PaPb2Br8 (C2/m, no. 12) | r2SCAN+rVV10 | unit cell volume (Z = 2): 779.7 Å³
Zr2Hf2S5Se3 (Cm, no. 8) | PBE+D3(BJ) | unit cell volume: 546.2 Å³ | number of formula units Z: 2 | volume per atom: 22.76 Å³
SnPtHo (P-62m, no. 189) | DFT-PBE | unit cell volume: 195.8 Å³ | number of atoms in the cell: 9
ordered ZnTe0.5S0.5 (Cm, no. 8) | SevenNet-l3i5 (machine-learned potential) | unit cell volume: 397.9 Å³ | number of atoms in the cell: 16
Mo6C2AsP (Amm2, no. 38) | PET-OMat-S (machine-learned potential) | unit cell volume: 267.1 Å³ | number of formula units Z: 2
Co2BaO6 (P-31m, no. 162) | DFT-PBEsol | unit cell volume (9 atoms): 117.1 Å³ | volume per atom: 13.01 Å³
rock-salt SrSe (Fm-3m, no. 225) | DFT-PBEsol | unit cell volume: 237.9 Å³ | number of formula units Z: 4
AuLiF2 (R-3m, no. 166) | DFT-r2SCAN | unit cell volume (hexagonal axes, Z = 3): 143.1 Å³
Ti2LaCsSe6 (P-6m2, no. 187) | SevenNet-l3i5 (machine-learned potential) | unit cell volume: 257.2 Å³ | number of formula units Z: 1 | volume per atom: 25.72 Å³
In2Au8Cr (Immm, no. 71) | DFT-r2SCAN | unit cell volume (Z = 2): 408.5 Å³
Au2ZnO4 (I41/amd) | DFT-r2SCAN | unit cell volume (Z = 4): 396.7 Å³
Cu4LaCa (Imm2, no. 44) | DFT-r2SCAN | unit cell volume (12 atoms): 229.0 Å³
FeRbO6Cl (P312, no. 149) | MACE-MPA-0 (machine-learned potential) | unit cell volume (9 atoms): 145.3 Å³
Nb2AlGa5 (Cmmm) | MACE-MPA-0 (machine-learned potential) | unit cell volume: 250.7 Å³ | number of atoms in the cell: 16 | volume per atom: 15.67 Å³
Bi2Ba2O2Te3 (C2/m, no. 12) | DFT-PBEsol | unit cell volume: 527.8 Å³ | number of atoms in the cell: 18
Y2In3Sc3N8 (Pm, no. 6) | DFT-r2SCAN | unit cell volume: 204.0 Å³ | number of formula units Z: 1
Ti6MoNi (I4/mmm) | DFT-r2SCAN | unit cell volume: 253.8 Å³ | number of formula units Z: 2
Pt8Re (I4/mmm, no. 139) | BEEF-vdW | unit cell volume (18 atoms): 283.7 Å³
In2CdSe4 (I-42m, no. 121) | PBEsol+D3(BJ) | unit cell volume: 371.1 Å³ | number of formula units Z: 2
C18H15IF3NO (P1, no. 1) | rVV10 (remark: doubtful: the cell isn't fully relaxed) | unit cell volume (Z = 1): 410.4 Å³
PbSc2Se4 (R-3m) | vdW-DF3-opt2 | unit cell volume (hexagonal axes, 21 atoms): 532.4 Å³
WSiO4 (P-421m) | CHGNet 0.3.0 (machine-learned potential) | unit cell volume: 121.2 Å³ | number of atoms in the cell: 12
Ga2Al2N3P (Pmm2) | DFT (LDA) | unit cell volume (8 atoms): 100.6 Å³
HfTi2InC (P4/mmm) | DFT-r2SCAN | unit cell volume: 81.30 Å³ | number of atoms in the cell: 5 | volume per atom: 16.26 Å³
Al4BNSb4 (R3m, no. 160) | DFT-PBEsol | unit cell volume (hexagonal axes): 678.0 Å³ | number of formula units Z: 3
ThPt2O6 (P-31m, no. 162) | DFT-r2SCAN | unit cell volume: 118.7 Å³ | number of formula units Z: 1
Al6Cu3Mo (P3m1, no. 156) | DFT-r2SCAN | unit cell volume: 151.6 Å³ | number of atoms in the cell: 10
Ag3Mg (Pmmm, no. 47) | OFR2 | unit cell volume (Z = 1): 68.43 Å³
SnCsSeS2 (P-1, no. 2) | r2SCAN+rVV10 | unit cell volume: 310.9 Å³ | number of formula units Z: 2
Ge2O3 (R-3c, no. 167) | r2SCAN+U | unit cell volume (hexagonal axes): 507.3 Å³ | number of formula units Z: 6
BaPdCuGa2 (P4/nmm) | r2SCAN+SOC | unit cell volume (Z = 2): 211.8 Å³ | volume per atom: 21.18 Å³
Zn2Cd5Se2Te5 (R3m, no. 160) | SevenNet-l3i5+D3(BJ) (machine-learned potential) | unit cell volume (hexagonal axes): 1305 Å³ | number of formula units Z: 3